Computed values

crystal	space group	case	functional	remark	result
C₁₀H₄O₂S₄	P1̄	-	r²SCAN+rVV10	-	electrons per atom (filled shells, C 2p) 2.6; band centre from the valence band top (filled shells, C 2p) -5.48 eV; electrons per atom (filled shells, H 1s) 0.7; band centre from the valence band top (filled shells, H 1s) -6.16 eV; electrons per atom (filled shells, O 2p) 4.5; band centre from the valence band top (filled shells, O 2p) -3.99 eV
Yb4Ge3Si	Pmm2	-	DFT (r2SCAN)	-	absorption of a small sphere in water (400 to 700 nm) 13 μm²/μm³; absorption of a small sphere in water (700 to 1350 nm) 9.3 μm²/μm³
CaNbSi₂O₇	C2	-	r²SCAN and HSE06	signs depend on the cell's orientation	piezoelectric strain coefficient (d34) -8.6 pC/N; piezoelectric strain coefficient (d36) 4.4 pC/N
Zr₃Pd₄P₄	I4̄2m	-	PET-MAD-S 1.6 (machine-learned potential)	-	volume 17.4 Å³ per atom
As₄Se₄Br₃Cl	Cm	-	r²SCAN+D3(BJ)	-	formation energy -0.39 eV per atom
SrCu2Al	P63/mmc	-	DFT (r2SCAN)	-	electrons per atom (filled shells, Cu 3d) 9.8; band centre from the Fermi level (filled shells, Cu 3d) -3.27 eV; electrons per atom (filled shells, Al 3p) 3.1; band centre from the Fermi level (filled shells, Al 3p) -2.40 eV
Sc₃NiRh₂In₃	P6̄2m	-	DFT (r2SCAN)	-	resistivity times mean free path along worst axis 18.2 ×10⁻¹⁶ Ω m²
La₂AlSi	Pmc2₁	substitutional Ge impurity at the Si site (Ge_Si), 1-in-8 replacement	DFT-LDA	doubtful: it includes the strain energy of another functional's geometry	substitution energy -0.28 eV
AlH2P3O10	P21/c	-	DFT (r2SCAN)	-	mean Bader basin volume (Al) 3.1 Å³; mean Bader basin volume (H) 1.6 Å³; mean Bader basin volume (P) 2.8 Å³; mean Bader basin volume (O) 15.9 Å³
Re (0001) on a β-silicon nitride-structured Si₃N₄ (101̄0) substrate	-	-	r²SCAN+rVV10	-	spacing 2.04 Å
Mg₃CdO₄	Pmn2₁	-	DFT (r2SCAN)	-	elastic constant (C44) 44.7 GPa; elastic constant (C55) 45.6 GPa; elastic constant (C66) 39.8 GPa
Cr₂C	Pnma	-	DFT (r2SCAN)	-	mean Bader charge (Cr) 0.80 e; mean Bader charge (C) -1.61 e